Q: What does PBE give for BaLu2S2I4 in C2/m?
A: The unit cell volume is 694.1 Å³, the number of formula units Z is 2 and the volume per atom is 38.56 Å³.

Q: What does r2SCAN+rVV10 give for monoclinic Na3NdEr2Te6 in C2/m, No. 12?
A: The unit cell volume is 750.7 Å³, the number of formula units Z is 2 and the volume per atom is 31.28 Å³.

Task: estimate the PET-OMat-S (machine-learned potential) result for monoclinic Sn2Ge2TeSe3 in Cm, No. 8.
Answer: unit cell volume 447.6 Å³ and number of atoms in the cell 16

Q: What does r2SCAN give for hexagonal ScHf3N5 in P6_3/mmc, No. 194?
A: The unit cell volume (18 atoms) is 242.6 Å³.

Task: estimate the PET-OMat-S (machine-learned potential) result for triclinic Al2In2P2AsSb in P1, No. 1.
Answer: unit cell volume 209.9 Å³, number of formula units Z 1 and volume per atom 26.24 Å³

Task: estimate the PBE result for tetragonal Sn2Cu in I4/mmm, No. 139.
Answer: unit cell volume (Z = 2) 132.8 Å³

Q: What does r2SCAN give for rhombohedral Al4PAs3 in R3m, No. 160?
A: The unit cell volume (hexagonal axes, 24 atoms) is 533.9 Å³ and the volume per atom is 22.24 Å³.

Q: What does r2SCAN give for rhombohedral ZrPtNiPd3 in R3m, No. 160?
A: The unit cell volume (hexagonal axes) is 275.4 Å³ and the number of atoms in the cell is 18.

Q: What does r2SCAN give for orthorhombic LiBa2MgAs2 in Ibam, No. 72?
A: The unit cell volume is 645.1 Å³ and the number of formula units Z is 4.

Q: What does SevenNet-0 (machine-learned potential) give for orthorhombic SnSiO4 in Pmmm, No. 47?
A: The unit cell volume is 124.3 Å³ and the number of formula units Z is 2.

Q: What does SevenNet-0 (machine-learned potential) give for stannite Cu2HgSiTe4 in I-42m, No. 121?
A: The unit cell volume is 458.5 Å³ and the number of formula units Z is 2.

Task: estimate the r2SCAN+U result for karrooite (magnesium dititanate) in Cmcm, No. 63.
Answer: unit cell volume 364.8 Å³ and number of atoms in the cell 32

Task: estimate the r2SCAN result for tetragonal La3Co2(CN)2N in I4/mmm, No. 139.
Answer: unit cell volume 268.8 Å³, number of atoms in the cell 20 and volume per atom 13.44 Å³

Q: What does OFR2 give for monoclinic Al2In2AsSb3 in C2, No. 5?
A: The unit cell volume is 477.3 Å³ and the number of formula units Z is 2.

Q: What does LDA give for KLiMg3O4 in Cm?
A: The unit cell volume (Z = 2) is 211.2 Å³ and the volume per atom is 11.73 Å³.

Task: estimate the SevenNet-l3i5 (machine-learned potential) result for CoCu2Al in Pmmm.
Answer: unit cell volume 47.63 Å³ and number of formula units Z 1